Computed values

C (#227); r2SCAN; conventional cell volume (8 atoms) 45.16 Å³
Mn$_2$RuBr$_7$ (#13); r2SCAN+U+rVV10; conventional cell volume (40 atoms) 1070 Å³
AlP2N3 (C2/m); rev-vdW-DF2; conventional cell volume (24 atoms) 292.8 Å³
Pt$_3$Al (#187); r2SCAN-L; conventional cell volume 61.24 Å³; number of atoms in the cell 4
Co (#139); LDA; conventional cell volume (2 atoms) 20.40 Å³
BaLaNiRuO$_6$ (#82); r2SCAN+U; conventional cell volume (Z = 2) 251.6 Å³
RbKCdO2 (I4mm); HSE06; conventional cell volume (10 atoms) 235.8 Å³
Ti$_2$MnFeRuCu (#99); r2SCAN; conventional cell volume 325.4 Å³; number of formula units Z 4; volume per atom 13.56 Å³
PtAu (#194); BLYP; conventional cell volume (Z = 2) 72.25 Å³
In$_5$GaSe$_3$S$_3$ (#8); HSE06+D3; conventional cell volume 665.4 Å³; number of atoms in the cell 24
Ni; revPBE; conventional cell volume 44.52 Å³; number of atoms in the cell 4
CsCu$_2$Sb (#129); vdW-DF3-opt2; conventional cell volume (8 atoms) 235.8 Å³
LiMg$_3$In$_2$ (#189); r2SCAN; conventional cell volume (6 atoms) 132.6 Å³; volume per atom 22.10 Å³
RuIrCuAl (#99); r2SCAN; conventional cell volume (Z = 1) 52.36 Å³
BaF$_2$ (#194); HSE06; conventional cell volume 103.3 Å³; number of formula units Z 2
Pt$_3$Hg$_5$ (#65); PBEsol; conventional cell volume (16 atoms) 291.2 Å³